DFT results

beta-cristobalite silica in No. 122, +2.4% equibiaxial strain in (100) by non-SCC DFTB (tight binding) → E(ε) − E(0) 5.999 meV atom⁻¹, average in-plane stress (tensile positive) 2.782 GPa
ZnAuNiY in No. 160, +0.75% equibiaxial strain in (0001) by SevenNet-l3i5 (machine-learned potential) → E(ε) − E(0) 0.876 meV atom⁻¹, average in-plane stress (tensile positive) 0.999 GPa
lithium chromium oxide (LiCrO2) in No. 12, +1.5% equibiaxial strain in (001) by rigid-ion Morse (force field) (remark: doubtful: it relaxed to a cell whose proportions differ from the given one's by over 8%) → E(ε) − E(0) 4.850 meV atom⁻¹, average in-plane stress (tensile positive) 5.767 GPa
scandium(III) selenide (Sc2Se3) in No. 70, +1% equibiaxial strain in (001) by GGA-PBEsol → E(ε) − E(0) 1.278 meV atom⁻¹, average in-plane stress (tensile positive) 1.065 GPa
YAP (yttrium orthoaluminate), -2.4% biaxial (001) strain at constant perpendicular cell length by mBEEF → E(ε) − E(0) 18.89 meV atom⁻¹, average in-plane stress (tensile positive) -12.60 GPa
GaBP2 in No. 160, +1% equibiaxial strain in (0001) by LDA → E(ε) − E(0) 2.322 meV atom⁻¹, average in-plane stress (tensile positive) 2.403 GPa
ordered MgZr0.5Ti0.5O3 in No. 146, -2.4% equibiaxial strain in (11-20) by CHGNet 0.3.0 (machine-learned potential) → E(ε) − E(0) 8.952 meV atom⁻¹, average in-plane stress (tensile positive) -5.510 GPa
SrCaTi4O10 in P1, -3% biaxial strain in the (100) plane by PET-MAD-S 1.6 (machine-learned potential) → E(ε) − E(0) 13.99 meV atom⁻¹, average in-plane stress (tensile positive) -6.006 GPa